Calculated properties

orthorhombic CaIn2Se4 (space group No. 66) by r2SCAN+rVV10 and r2SCAN => electron Frohlich coupling 1.39, electron polaron binding 35 meV, electron polaron mass 0.57 m_e, hole Frohlich coupling 1.42, hole polaron binding 35 meV, hole polaron mass 0.78 m_e
orthorhombic Sr2ScAlSe5 (space group No. 36) by r2SCAN+rVV10 and r2SCAN => electron Frohlich coupling 1.86, electron polaron binding 48 meV, electron polaron mass 0.86 m_e, hole Frohlich coupling 2.17, hole polaron binding 56 meV, hole polaron mass 1.4 m_e
perite PbBiO2Cl by DFT-r2SCAN => electron Frohlich coupling 1.82, electron polaron binding 70 meV, electron polaron mass 0.49 m_e, mean longitudinal polar phonon 38 meV
rhombohedral GeNb2O6 (space group No. 146) by DFT-r2SCAN => electron Frohlich coupling 5.80, hole Frohlich coupling 7.01, mean longitudinal polar phonon 74 meV
cubic Ga8SbAs7 (space group No. 216) by DFT-r2SCAN => electron Frohlich coupling 0.045, electron polaron binding 1.5 meV, electron polaron mass 0.044 m_e, hole Frohlich coupling 0.124, hole polaron binding 4.3 meV, hole polaron mass 0.38 m_e
orthorhombic BaSbO2Cl (space group No. 63) by DFT-r2SCAN => electron Frohlich coupling 2.95, electron polaron binding 126 meV, electron polaron mass 1.5 m_e, mean longitudinal polar phonon 42 meV
monoclinic Cu(NH3)2Br (space group No. 15) by r2SCAN+rVV10 and r2SCAN => electron Frohlich coupling 2.92, electron polaron binding 59 meV, electron polaron mass 0.92 m_e, mean longitudinal polar phonon 19 meV
tetragonal Zn3BeO4 (space group No. 121) by DFT-r2SCAN => electron Frohlich coupling 1.03, electron polaron binding 80 meV, electron polaron mass 0.35 m_e, hole Frohlich coupling 2.39, hole polaron binding 190 meV, mean longitudinal polar phonon 77 meV
tetragonal Ba4SbPO (space group No. 107) by r2SCAN+rVV10 and r2SCAN => electron Frohlich coupling 1.36, electron polaron binding 31 meV, electron polaron mass 0.35 m_e, hole Frohlich coupling 1.67, hole polaron binding 38 meV, hole polaron mass 0.57 m_e
hexagonal BaCa2In6O12 (space group No. 174) by DFT-r2SCAN => electron Frohlich coupling 1.44, electron polaron binding 85 meV, electron polaron mass 0.36 m_e, mean longitudinal polar phonon 58 meV
trigonal InGaWO6 (space group No. 163) by DFT-r2SCAN => electron Frohlich coupling 3.14, electron polaron binding 219 meV, electron polaron mass 3.3 m_e, mean longitudinal polar phonon 66 meV
hexagonal lanthana by DFT-r2SCAN => electron Frohlich coupling 3.38, electron polaron binding 219 meV, mean longitudinal polar phonon 62 meV